Computed values

CsTlSiSe<sub>2</sub>S [No. 12] by r2SCAN+rVV10 → unit cell volume (Z = 4) 761.5 Å³
PdSe4S2Br2 [P-1] by r2SCAN+rVV10 → cell volume 236.7 Å³, number of formula units Z 1
AlRuNi<sub>2</sub>C [No. 123] by GGA-PBEsol → volume of the conventional unit cell (Z = 1) 55.49 Å³
PbCd<sub>2</sub>SSe<sub>2</sub> [No. 156] by LDA → unit cell volume (6 atoms) 136.0 Å³, volume per atom 22.67 Å³
YRuGa<sub>3</sub> [No. 221] by r²SCAN → conventional cell volume 260.6 Å³, number of formula units Z 3, volume per atom 17.37 Å³
Cu1 O6 Sr2 Te1 [I4/m, #87] by GGA-PBE → volume of the unit cell (20 atoms) 261.9 Å³
VH<sub>2</sub> [No. 139] by r²SCAN → unit-cell volume (Z = 2) 39.66 Å³
VNb<sub>2</sub>CN<sub>2</sub> [No. 187] by r²SCAN → unit cell volume 62.04 Å³, number of formula units Z 1
YPt<sub>2</sub>B [No. 180] by r²SCAN → cell volume (12 atoms) 195.4 Å³
Ca4O3(OH)2 [P-3m1] by r2SCAN+rVV10 → unit cell volume (Z = 1) 133.2 Å³
Mn<sub>2</sub>SbAs [No. 187] by PET-OMat-S (machine-learned potential) → unit cell volume 72.41 Å³, number of formula units Z 1
MgZnSn<sub>2</sub>O<sub>6</sub> [No. 146] by HSE → cell volume V (hexagonal axes) 334.5 Å³, number of formula units Z 3
LuY<sub>2</sub>Co<sub>9</sub> [No. 166] by SevenNet-0 (machine-learned potential) → unit cell volume (hexagonal axes) 517.2 Å³, number of atoms in the cell 36
Cd<sub>4</sub>SeTe<sub>3</sub> [No. 160] by MACE-MPA-0 (machine-learned potential) → unit cell volume (hexagonal axes, 24 atoms) 843.2 Å³
SrSc<sub>4</sub>Ru<sub>4</sub> [No. 129] by r²SCAN → cell volume (Z = 2) 360.2 Å³, volume per atom 20.01 Å³
KAgBrI [No. 160] by GGA-PBE → unit cell volume (hexagonal axes, 12 atoms) 404.6 Å³, volume per atom 33.71 Å³
Rb<sub>3</sub>AuPb<sub>4</sub> [No. 44] by r2SCAN+rVV10 → cell volume (16 atoms) 647.7 Å³
WReS<sub>2</sub>Se<sub>2</sub> [No. 187] by PBE+D3(BJ) → unit cell volume 109.0 Å³, number of formula units Z 1
NaMg<sub>16</sub>Zn<sub>15</sub>Te<sub>31</sub>F [No. 8] by HSEsol → volume of the unit cell 3908 Å³, number of atoms in the cell 128, volume per atom 30.53 Å³
GeSi<sub>2</sub> [No. 141] by r²SCAN → unit cell volume (12 atoms) 251.0 Å³, volume per atom 20.92 Å³
Nb<sub>4</sub>Ni<sub>3</sub>Rh<sub>5</sub> [No. 6] by SevenNet-0 (machine-learned potential) → volume of the conventional unit cell 175.9 Å³, number of formula units Z 1
InNbSe2Te2 [P-6m2] by r2SCAN+D3(BJ) → unit cell volume 153.5 Å³, number of formula units Z 1
ZnSiN<sub>2</sub> [No. 166] by LDA → conventional cell volume (hexagonal axes, 12 atoms) 100.6 Å³, volume per atom 8.380 Å³
YVNi<sub>2</sub>Sn<sub>2</sub> [No. 160] by r²SCAN → volume of the conventional unit cell (hexagonal axes) 339.8 Å³, number of formula units Z 3
CsRbBr<sub>2</sub> [No. 123] by GGA-PBEsol → unit cell volume 174.2 Å³, number of atoms in the cell 4, volume per atom 43.56 Å³
zircon-type ZrSiO<sub>4</sub> by r2SCANh → unit cell volume 260.9 Å³, number of atoms in the cell 24, volume per atom 10.87 Å³
Ta<sub>2</sub>Nb<sub>2</sub>CN [No. 156] by r²SCAN → volume of the conventional unit cell 82.51 Å³, number of atoms in the cell 6
quadruple perovskite SrCu3Fe4O12 [Im-3] by r2SCAN+U → conventional cell volume (Z = 2) 403.2 Å³, volume per atom 10.08 Å³
AgPaSe<sub>3</sub> [No. 63] by r2SCAN+rVV10 → unit cell volume (Z = 4) 479.2 Å³, volume per atom 23.96 Å³
Rb6PdSi2 [R-3m] by r²SCAN → unit-cell volume (hexagonal axes) 1083 Å³, number of formula units Z 3
Au<sub>3</sub>Ag [No. 65] by EAM (force field) → unit cell volume 135.2 Å³, number of formula units Z 2, volume per atom 16.90 Å³
MoSiC2 [P-4m2] by TPSS → volume of the conventional unit cell 47.11 Å³, number of atoms in the cell 4